DFT results

tetragonal Fe3Sn (I4/mmm, #139)
functional: DFT-r2SCAN
E_above_hull: 119 meV per atom
cohesive energy: 4.20 eV atom⁻¹
electronic DOS g(E_F): 0.58 per eV per atom
band-structure Sommerfeld coefficient γ_band: 5.48 mJ/(mol K²)
volumetric mass density: 8.55 g/cm³
formation energy with SOC: 0.119 eV atom⁻¹

Zr4N (Pm-3m)
functional: DFT-r2SCAN
E_above_hull: 43 meV per atom
cohesive energy: 6.30 eV atom⁻¹
electronic DOS g(E_F): 0.82 per eV per atom
band-structure Sommerfeld coefficient γ_band: 9.60 mJ/(mol K²)
volumetric mass density: 6.63 g/cm³

hexagonal rhenium diboride (ReB2)
functional: DFT-r2SCAN
E_above_hull: 0.0 meV per atom
cohesive energy: 7.10 eV atom⁻¹
electronic DOS g(E_F): 0.20 per eV per atom
band-structure Sommerfeld coefficient γ_band: 1.38 mJ/(mol K²)
volumetric mass density: 12.68 g/cm³
formation energy with SOC: -0.433 eV atom⁻¹
measured: density 12.68 g/cm³ (hexagonal, theoretical density from lattice)

tetragonal La2Ni4AuSi3 (P-4m2, #115)
functional: DFT-r2SCAN
E_above_hull: 114 meV per atom
cohesive energy: 5.04 eV atom⁻¹
electronic DOS g(E_F): 0.69 per eV per atom
band-structure Sommerfeld coefficient γ_band: 16.4 mJ/(mol K²)
volumetric mass density: 7.88 g/cm³
formation energy with SOC: -0.657 eV atom⁻¹

cubic Hf2TcRu (Fm-3m, #225)
functional: DFT-r2SCAN
E_above_hull: 0.0 meV per atom
cohesive energy: 7.02 eV atom⁻¹
electronic DOS g(E_F): 0.54 per eV per atom
band-structure Sommerfeld coefficient γ_band: 5.08 mJ/(mol K²)
volumetric mass density: 13.62 g/cm³
formation energy with SOC: -0.711 eV atom⁻¹

cubic Ca2NiPd (Fm-3m, #225), in the Ca2PtPd lattice
functional: PBEsol+DMFT
linear specific heat coefficient γ: 5.204 mJ/(mol K²)

orthorhombic GeSi5C6 (C222, #21)
functional: DFT-r2SCAN
minimum optical phonon frequency ω_min at the Γ point (imaginary modes negative): 255.6 1/cm
mean coefficient of linear thermal expansion at room temperature: 2.506 ppm/K
Gruneisen gamma at room temperature: 0.767
isobaric heat capacity C_p at room temperature: 166.0 J/(mol K)
entropy at 298.15 K: 107.46 J/(mol K)

orthorhombic V2PdN (Pmmn, #59)
functional: DFT-r2SCAN
E_above_hull: 48 meV per atom
cohesive energy: 5.38 eV atom⁻¹
electronic DOS g(E_F): 0.79 per eV per atom
band-structure Sommerfeld coefficient γ_band: 7.40 mJ/(mol K²)
volumetric mass density: 7.99 g/cm³

rhombohedral ScMgBi2 (R3m, #160)
functional: r2SCAN+rVV10
E_above_hull: 118 meV per atom
cohesive energy: 3.22 eV atom⁻¹
electronic DOS g(E_F): 0.49 per eV per atom
band-structure Sommerfeld coefficient γ_band: 4.56 mJ/(mol K²)
volumetric mass density: 7.27 g/cm³
formation energy with SOC: -0.434 eV atom⁻¹

triclinic Al2O2(CO3) (P-1, #2)
functional: r2SCAN+rVV10, harmonic, at constant volume
molar heat capacity at constant volume at 298 K (harmonic, r²SCAN): 116.8 J/(mol K)

rhombohedral barium superoxide (Ba(O2)2) (R-3m, #166)
functional: r2SCAN+rVV10, harmonic, at constant volume
molar heat capacity at constant volume at 298 K (harmonic, r²SCAN): 102.5 J/(mol K)

La2Mg4NiCu (Amm2)
functional: DFT-r2SCAN
E_above_hull: 0.0 meV per atom
cohesive energy: 3.10 eV atom⁻¹
electronic DOS g(E_F): 0.46 per eV per atom
band-structure Sommerfeld coefficient γ_band: 8.64 mJ/(mol K²)
volumetric mass density: 4.52 g/cm³

orthorhombic La5Sn2C2 (Pbam, #55)
functional: DFT-r2SCAN
E_above_hull: 5 meV per atom
cohesive energy: 5.24 eV atom⁻¹
electronic DOS g(E_F): 0.29 per eV per atom
band-structure Sommerfeld coefficient γ_band: 6.21 mJ/(mol K²)
volumetric mass density: 6.21 g/cm³
formation energy with SOC: -0.642 eV atom⁻¹

tetragonal Cu2MgSiS4 (I-42m, #121)
functional: DFT-r2SCAN
vibrational entropy at 50 K: 21.6 J/(mol K)
vibrational entropy at 100 K: 68.0 J/(mol K)
vibrational entropy at 200 K: 152.8 J/(mol K)
vibrational entropy at 298 K: 217.6 J/(mol K)
vibrational entropy at 600 K: 346.4 J/(mol K)
vibrational entropy at 1000 K: 446.4 J/(mol K)

Y5ZrZn6 (Cmmm)
functional: DFT-r2SCAN
E_above_hull: 25 meV per atom
cohesive energy: 3.28 eV atom⁻¹
electronic DOS g(E_F): 0.70 per eV per atom
band-structure Sommerfeld coefficient γ_band: 19.9 mJ/(mol K²)
volumetric mass density: 5.88 g/cm³

Mo2Ru5AlB2 (P4/mbm)
functional: DFT-r2SCAN
E_above_hull: 0.0 meV per atom
cohesive energy: 6.27 eV atom⁻¹
electronic DOS g(E_F): 0.24 per eV per atom
band-structure Sommerfeld coefficient γ_band: 5.7 mJ/(mol K²)
volumetric mass density: 10.04 g/cm³

cubic Co7Ir (Fm-3m, #225)
functional: DFT-r2SCAN
isobaric heat capacity at room temperature: 191.2 J/(mol K)
heat capacity per unit mass at room temperature: 0.316 kJ/(kg K)
electronic heat capacity: 4.0 J/(mol K)

orthorhombic Cr2FeC2 (Cmcm, #63)
functional: DFT-r2SCAN
E_above_hull: 149 meV per atom
cohesive energy: 5.23 eV atom⁻¹
electronic DOS g(E_F): 0.58 per eV per atom
band-structure Sommerfeld coefficient γ_band: 6.80 mJ/(mol K²)
volumetric mass density: 6.78 g/cm³

monoclinic Ti3Ni7As4 (C2/m, #12)
functional: DFT-r2SCAN
E_above_hull: 12 meV per atom
cohesive energy: 4.74 eV atom⁻¹
electronic DOS g(E_F): 0.57 per eV per atom
band-structure Sommerfeld coefficient γ_band: 18.9 mJ/(mol K²)
volumetric mass density: 7.84 g/cm³

orthorhombic Gd2GaSbO7 (Imma, #74)
functional: a learned potential, harmonic, on a structure that the potential relaxed and DFT didn't
upper edge divided by lower edge of the lowest-frequency gap in the phonon spectrum computed with a machine-learning force field (1 without a gap): 1
zero-point energy from a machine-learned potential: 66.4 meV per atom
vibrational entropy at 298 K from a machine-learning potential: 216 J/(mol K)

tetragonal LaZn2Si2 (P4/nmm, #129)
functional: DFT-r2SCAN
E_above_hull: 60 meV per atom
cohesive energy: 3.68 eV atom⁻¹
electronic DOS g(E_F): 0.25 per eV per atom
band-structure Sommerfeld coefficient γ_band: 2.90 mJ/(mol K²)
volumetric mass density: 5.77 g/cm³

rhombohedral Zr3N2 (R-3c, #167)
functional: DFT-r2SCAN
E_above_hull: 31 meV per atom
cohesive energy: 6.91 eV atom⁻¹
electronic DOS g(E_F): 0.38 per eV per atom
band-structure Sommerfeld coefficient γ_band: 4.50 mJ/(mol K²)
volumetric mass density: 6.93 g/cm³

Ni2SbAs (Pbcm)
functional: DFT-r2SCAN
E_above_hull: 23 meV per atom
cohesive energy: 3.93 eV atom⁻¹
electronic DOS g(E_F): 0.46 per eV per atom
band-structure Sommerfeld coefficient γ_band: 4.36 mJ/(mol K²)
volumetric mass density: 8.35 g/cm³
formation energy with SOC: -0.252 eV atom⁻¹

fluorite-type nickel disilicide (NiSi2)
functional: PBEsol+DMFT
linear specific heat coefficient γ: 2.109 mJ/(mol K²)